We ran r2SCAN with HSE06 band edges on N on Se's site in BiRuSe (space group P21/c) (in the growth that favours it most) and found that its formation energy with the Fermi level at midgap is 3.45 eV.
We ran r2SCAN with HSE06 band edges on an aluminum-for-zirconium substitution in Fr2ZrW3O12 (space group C2, No. 5) (defect formation energy minimized over growth conditions) (remark: further charges may be stable) and found that its formation energy with the Fermi level at midgap is 0.86 eV.
We ran r2SCAN+rVV10 with HSE06 band edges on a vacant oxygen site in tin(II) monofluorophosphate (space group P21/c, No. 14) (site 4e, (x, y, z) = (0.24, 0.58, 0.98), μ limit with the lowest defect E_form) (remark: further charges may be stable) and found that its formation energy with the Fermi level at midgap is 1.19 eV.
When an aluminum-for-magnesium substitution in MgCdTe2 (space group Pmc21, No. 26) (defect formation energy minimized over growth conditions) is calculated with r2SCAN+rVV10 with HSE06 band edges (remark: further charges may be stable), the formation energy with the Fermi level at midgap is 0.03 eV.
We ran r2SCAN with HSE06 band edges on Mg vacancy in Na2Mg2NiH6 (space group Pnma) (in equilibrium with the phases into which the crystal would decompose) (remark: further charges may be stable) and found that its formation energy with the Fermi level at midgap is 1.68 eV.
When a nitrogen-for-oxygen substitution in Li6Ho(BO3)3 (space group P21/c, No. 14) (site 4e, (x, y, z) = (0.35, 0.69, 0.16), μ limit with the lowest defect E_form) is calculated with r2SCAN with HSE06 band edges, the formation energy with the Fermi level at midgap is 1.85 eV.
We ran r2SCAN+rVV10 with HSE06 band edges on Cd on S's site in wurtzite CdS (space group P63mc) (in the growth that favours it most) and found that its formation energy with the Fermi level at midgap is 1.51 eV.
We ran r2SCAN with HSE06 band edges on a phosphorus-for-silicon substitution in ZrSi2O6 (space group C2/c, No. 15) (defect formation energy minimized over growth conditions) (remark: further charges may be stable) and found that its formation energy with the Fermi level at midgap is -0.30 eV.
When an indium-on-bismuth antisite in BiIn2GaS6 (space group P21/m, No. 11) (defect formation energy minimized over growth conditions) is calculated with r2SCAN+rVV10 with HSE06 band edges (remark: further charges may be stable), the formation energy with the Fermi level at midgap is 0.74 eV.
We ran r2SCAN with HSE06 band edges on a vacant silicon site in Cd2SiAs4 (space group Pnma, No. 62) (defect formation energy minimized over growth conditions) (remark: further charges may be stable) and found that its formation energy with the Fermi level at midgap is 1.30 eV.
We ran r2SCAN with HSE06 band edges on a vacant oxygen site in tetragonal scheelite bismuth vanadate (defect formation energy minimized over growth conditions) (remark: further charges may be stable) and found that its formation energy with the Fermi level at midgap is -0.48 eV.
When interstitial H in KGaH4 (space group Pnma) (in equilibrium with the phases into which the crystal would decompose) is calculated with r2SCAN with HSE06 band edges, the formation energy with the Fermi level at midgap is 0.75 eV.
We ran r2SCAN with HSE06 band edges on interstitial O in delafossite AgScO2 (space group R-3m) (in equilibrium with the phases into which the crystal would decompose) and found that its formation energy with the Fermi level at midgap is 1.92 eV.
We ran r2SCAN with HSE06 band edges on Sn on In's site in ScInO3 (space group R-3) (in the growth that favours it most) and found that its formation energy with the Fermi level at midgap is -0.80 eV.
We ran r2SCAN with HSE06 band edges on K on In's site in ZnInGaO4 (space group R3m) (in the growth that favours it most) (remark: further charges may be stable) and found that its formation energy with the Fermi level at midgap is 4.19 eV.
When a silicon-for-arsenic substitution in clinosafflorite (cobalt diarsenide) (site 4e, (x, y, z) = (0.16, 0.13, 0.83), μ limit with the lowest defect E_form) is calculated with r2SCAN with HSE06 band edges, the formation energy with the Fermi level at midgap is 1.09 eV.
We ran r2SCAN+rVV10 with HSE06 band edges on a fluorine-for-selenium substitution in HgIn4As4Se (space group R3m, No. 160) (defect formation energy minimized over growth conditions) and found that its formation energy with the Fermi level at midgap is 0.76 eV.
We ran r2SCAN with HSE06 band edges on Ag on Cd's site in AgCd2AlO4 (space group I-42m) (in equilibrium with the phases into which the crystal would decompose) (remark: further charges may be stable) and found that its formation energy with the Fermi level at midgap is 1.44 eV.
We ran r2SCAN+rVV10 with HSE06 band edges on a cobalt-for-tin substitution in Cd2SnSiAs4 (space group I-4, No. 82) (defect formation energy minimized over growth conditions) and found that its formation energy with the Fermi level at midgap is 1.98 eV.
When S on P's site in SrCaP2 (space group P-62m) (site 4h at 1/3 2/3 0.31, in the growth that favours it most) is calculated with r2SCAN+rVV10 with HSE06 band edges, the formation energy with the Fermi level at midgap is 1.32 eV.
When a holmium-for-cadmium substitution in Cd4TeSe3 (space group P-43m, No. 215) (defect formation energy minimized over growth conditions) is calculated with r2SCAN+rVV10 with HSE06 band edges (remark: further charges may be stable), the formation energy with the Fermi level at midgap is 0.59 eV.
We ran r2SCAN with HSE06 band edges on interstitial hydrogen in Zn4SeS3 (space group R3m, No. 160) (defect formation energy minimized over growth conditions) and found that its formation energy with the Fermi level at midgap is 2.18 eV.
When a lanthanum-for-calcium substitution in CNAS (Ca3Al3NbSi2O14) (defect formation energy minimized over growth conditions) is calculated with r2SCAN with HSE06 band edges (remark: further charges may be stable), the formation energy with the Fermi level at midgap is -1.05 eV.
When an aluminum-on-silicon antisite in Al4SiO8 (space group C2/m, No. 12) (defect formation energy minimized over growth conditions) is calculated with r2SCAN with HSE06 band edges (remark: further charges may be stable), the formation energy with the Fermi level at midgap is -1.18 eV.
We ran r2SCAN+rVV10 with HSE06 band edges on a nitrogen-for-sulfur substitution in Mg4TeSe2S (space group P-4m2, No. 115) (defect formation energy minimized over growth conditions) (remark: further charges may be stable) and found that its formation energy with the Fermi level at midgap is 1.08 eV.
When a vacant arsenic site in marrite (AgPbAsS3) (defect formation energy minimized over growth conditions) is calculated with r2SCAN with HSE06 band edges, the formation energy with the Fermi level at midgap is 1.02 eV.
We ran r2SCAN with HSE06 band edges on a fluorine-for-oxygen substitution in calcium metagermanate (space group P-1, No. 2) (2i site at (0.36, 0.88, 0.62), under the growth conditions most favorable for the defect) and found that its formation energy with the Fermi level at midgap is 0.44 eV.
When a silicon-on-phosphorus antisite in Sr2GaSiP (space group P21/m, No. 11) (defect formation energy minimized over growth conditions) is calculated with r2SCAN+rVV10 with HSE06 band edges (remark: further charges may be stable), the formation energy with the Fermi level at midgap is 1.03 eV.
We ran r2SCAN+rVV10 with HSE06 band edges on Cl on Se's site in InSiSe3 (space group P-31m) (in the growth that favours it most) (remark: further charges may be stable) and found that its formation energy with the Fermi level at midgap is 0.23 eV.
When a fluorine-for-selenium substitution in lanthanum copper oxyselenide (space group P4/nmm, No. 129) (defect formation energy minimized over growth conditions) is calculated with r2SCAN with HSE06 band edges, the formation energy with the Fermi level at midgap is 2.15 eV.
We ran r2SCAN+rVV10 with HSE06 band edges on a lithium-for-cadmium substitution in CdInAsS (space group R3m, No. 160) (defect formation energy minimized over growth conditions) and found that its formation energy with the Fermi level at midgap is 0.61 eV.
We ran r2SCAN with HSE06 band edges on a vacant arsenic site in CdGa4As4Se (space group R3m, No. 160) (3a site, fractional coordinates 0, 0, 0.05, growth limit where the defect forms most readily) (remark: further charges may be stable) and found that its formation energy with the Fermi level at midgap is 2.05 eV.